Calculations on RuCo$_4$Ni$_3$ [P4/mmm] with PBEsol yield a unit cell volume of 85.69 Å³, a number of formula units Z of 1 and a volume per atom of 10.71 Å³.
Calculations on CrRu3 [Imm2] with r2SCAN yield a unit cell volume of 104.6 Å³, a number of formula units Z of 2 and a volume per atom of 13.07 Å³.
Calculations on MnCs$_2$F$_2$Cl$_4$ [I4/mmm] with MACE-MPA-0 (machine-learned potential) yield a conventional cell volume (Z = 2) of 553.7 Å³.
Calculations on V$_2$Nb$_2$C$_3$ [C2/m] with PBEsol yield a unit cell volume (14 atoms) of 156.5 Å³.